formula, space group, theory, result
trigonal Rb₃KCd₂H₈, "P-3m1, #164", DFT (r2SCAN), unit-cell volume (14 atoms) 289.5 Å³; volume per atom 20.68 Å³
tetragonal ReOsAl₃Si, "P4/mmm, #123", DFT (r2SCAN), unit cell volume 163.9 Å³; number of formula units Z 2